tetragonal cadmium silicon arsenide (101)/tetragonal magnesium silicon arsenide (101), coincidence cell 2
functional: r2SCAN+rVV10
work of separation: 1.73 J/m²
shortest interatomic distance across the interface: 2.35 angstrom
dipole-induced energy shift at the interface: 0.23 eV